Computed values

Calculations on Y₂VIr₄Si₃ (P4̄m2) with r2SCAN yield a log moment slope with log volume of 3.98 and a hydrostatic bulk modulus of 189 GPa.
With r2SCAN, we obtain for V₅Ru₆Zn (Cmmm) a log moment slope with log volume of 5.53 and a hydrostatic bulk modulus of 255 GPa.
Calculations on Ti2MnRh9 (P4/mmm) with r2SCAN yield a log moment slope with log volume of 0.73 and a hydrostatic bulk modulus of 239 GPa.
Calculations on Sc5ZrCo6 (Cmmm) with r2SCAN yield a log moment slope with log volume of 2.01 and a hydrostatic bulk modulus of 107 GPa.
With r2SCAN, we obtain for MnRhPdAl (I4̄m2) a log moment slope with log volume of 0.38 and a hydrostatic bulk modulus of 177 GPa.
With r2SCAN, we obtain for Y₆CoRh₅ (Cmmm) a log moment slope with log volume of 1.99 and a hydrostatic bulk modulus of 108 GPa.
With r2SCAN+U, we obtain for YNi₂SbO₆ (R3) a log moment slope with log volume of 0.10 and a hydrostatic bulk modulus of 170 GPa.
Calculations on Sc5CoGa2 (Pbam) with r2SCAN yield a log moment slope with log volume of 1.67 and a hydrostatic bulk modulus of 76.6 GPa.
With r2SCAN, we obtain for CaY₃Mg₄ (P4/mmm) a log moment slope with log volume of -0.19 and a hydrostatic bulk modulus of 39.6 GPa.
Calculations on Zr₂Cr₄Si₅ (Ibam) with r2SCAN yield a log moment slope with log volume of 4.02 and a hydrostatic bulk modulus of 124 GPa.
With r2SCAN, we obtain for MnPd₄Cu₄ (I4/mmm) a log moment slope with log volume of 0.25 and a hydrostatic bulk modulus of 162 GPa.
Calculations on LaYbSe₃ (Cmcm) with r2SCAN+rVV10 yield a log moment slope with log volume of -0.45 and a hydrostatic bulk modulus of 62.7 GPa.